Computed values

We ran r2SCAN+U on Mg$_2$HfO$_4$ [Imma, No. 74] and found that its magnetization M is 0.00 μ_B/atom.
We ran DFT-r2SCAN on Zr$_5$RuSb$_3$ [P6$_3$/mcm, No. 193] and found that its magnetization M is 0.00 μ_B/atom.
When ScRh$_3$B$_2$ [P-62m, No. 189] is calculated with DFT-r2SCAN, the magnetization M is 0.00 μ_B/atom.
We ran r2SCAN+U on Ba2MnTcO6 [R3m] and found that its magnetization M is 0.00 μ_B/atom.
We ran DFT-r2SCAN on Y4Ag4O9 [Cm] and found that its magnetization M is 0.00 μ_B/atom.
When CCl4 [Cmcm] is calculated with r2SCAN+D4, the magnetization M is 0.00 μ_B/atom.
When In$_3$ICl$_2$ [Cmcm, No. 63] is calculated with r2SCAN+rVV10, the magnetization M is 0.00 μ_B/atom.
When KAg$_3$S$_2$ [P-3m1, No. 164] is calculated with r2SCAN+rVV10, the magnetization M is 0.00 μ_B/atom.
We ran DFT-r2SCAN on ThCdGe [I4/mmm, No. 139] and found that its magnetization M is 0.00 μ_B/atom.
We ran DFT-r2SCAN on Th$_2$B [R-3m, No. 166] and found that its magnetization M is 0.00 μ_B/atom.
We ran DFT-PBE on CaFeO3 [Pnma] and found that its magnetization M is 0.68 μ_B/atom.
We ran DFT-r2SCAN on ScNiAl$_5$Si$_3$ [R3m, No. 160] and found that its magnetization M is 0.00 μ_B/atom.